Computed values

At the SevenNet-0 (machine-learned potential) level, RuZrTiN3 in No. 156 shows a cell volume V of 65.25 Å³, a number of atoms in the cell of 6 and a volume per atom of 10.87 Å³.
At the DFT (PBE) level, GaNbCGe in No. 156 shows a conventional cell volume (8 atoms) of 140.0 Å³ and a volume per atom of 17.50 Å³.
At the PET-OMat-S+D3(BJ) (machine-learned potential) level, Si5C4Ge in No. 82 shows a conventional cell volume (20 atoms) of 238.7 Å³ and a volume per atom of 11.93 Å³.
According to DFT (PBEsol), Al3PAs2 in No. 156 has a cell volume V (Z = 1) of 132.7 Å³.
According to r²SCAN+rVV10, Ba4OBr6 in P63mc has a cell volume of 726.0 Å³, a number of atoms in the cell of 22 and a volume per atom of 33.00 Å³.
At the DFT (r2SCAN) level, K2CoO2 in No. 19 shows a unit cell volume (20 atoms) of 358.2 Å³.
According to DFT (PBEsol), BaLaTi2O6 in P4/mmm has a unit-cell volume (Z = 1) of 122.3 Å³.
At the DFT (PBEsol) level, Zn2Hg2SeTe3 in No. 8 shows a volume of the unit cell (16 atoms) of 475.9 Å³.
At the DFT (r2SCAN) level, GdAu2 in No. 139 shows a volume of the unit cell of 128.5 Å³, a number of atoms in the cell of 6 and a volume per atom of 21.42 Å³.
At the DFT (r2SCAN) level, Bi2InS4 in R-3m shows a unit cell volume (hexagonal axes, 21 atoms) of 546.0 Å³.
According to DFT (r2SCAN), Sn3GeO8 in No. 71 has a unit-cell volume of 273.2 Å³ and a number of atoms in the cell of 24.
According to BLYP+D3(BJ)+SOC, LiCdIrH6 in F-43m has a cell volume (Z = 4) of 300.8 Å³.
At the DFT (LDA) level, Pt15AgB16 in No. 8 shows a conventional cell volume (Z = 2) of 718.1 Å³ and a volume per atom of 11.22 Å³.
At the DFT (r2SCAN) level, Nb5Se2 in No. 139 shows a unit cell volume (14 atoms) of 271.7 Å³.
At the DFT (LDA) level, chloropyromorphite (lead chlorophosphate) shows a unit-cell volume (42 atoms) of 602.3 Å³ and a volume per atom of 14.34 Å³.
According to rev-vdW-DF2, Ni5SiSe2 in No. 139 has a unit cell volume of 224.9 Å³, a number of atoms in the cell of 16 and a volume per atom of 14.06 Å³.
At the DFT (r2SCAN) level, RbK2Fe2S4 in Cmcm shows a cell volume of 945.7 Å³ and a number of atoms in the cell of 36.
At the BEEF-vdW level, BaSiP2O8 in No. 12 shows a volume of the conventional unit cell of 310.0 Å³, a number of formula units Z of 2 and a volume per atom of 12.92 Å³.
At the DFT (r2SCAN) level, rubidium germanide (RbGe) in No. 218 shows a unit cell volume of 2323 Å³ and a number of atoms in the cell of 64.
According to DFT (r2SCAN), NaGeP in No. 186 has a unit cell volume of 129.5 Å³, a number of formula units Z of 2 and a volume per atom of 21.59 Å³.
According to vdW-DF2, hexagonal close-packed rhenium has a conventional cell volume of 31.88 Å³ and a number of atoms in the cell of 2.
At the DFT (PBEsol) level, Fe3Si in Pm-3m shows a volume of the unit cell of 43.76 Å³ and a number of atoms in the cell of 4.
At the DFT (PBEsol) level, NbMo2CrN2 in No. 99 shows a volume of the unit cell of 69.53 Å³ and a number of formula units Z of 1.
According to PBEsol+D3(BJ), Li2AlH5 in P4/mmm has a unit-cell volume of 74.88 Å³ and a number of formula units Z of 1.
According to DFT (LDA), Fe3Rh in R-3m has a volume of the conventional unit cell (hexagonal axes, Z = 3) of 139.8 Å³.
According to MACE-MPA-0 (machine-learned potential), Mg4SeTe3 in P-4m2 has a unit cell volume of 258.3 Å³ and a number of formula units Z of 1.
According to DFT (r2SCAN), Rb4Ge9 in No. 107 has a conventional cell volume of 874.1 Å³, a number of formula units Z of 2 and a volume per atom of 33.62 Å³.
According to HSE12, YAlCO in No. 166 has a volume of the conventional unit cell (hexagonal axes, 24 atoms) of 317.2 Å³.
According to DFT (PBE), NdNiSb in No. 194 has a conventional cell volume (Z = 2) of 137.5 Å³.
According to DFT (r2SCAN), Al5N2P3 in No. 44 has a cell volume of 315.3 Å³ and a number of formula units Z of 2.
According to HSE12+SOC, BaAgS2 in No. 63 has a unit-cell volume of 422.3 Å³ and a number of atoms in the cell of 16.
At the SCAN level, HfTiSiGeO8 in Imm2 shows a cell volume (24 atoms) of 239.7 Å³.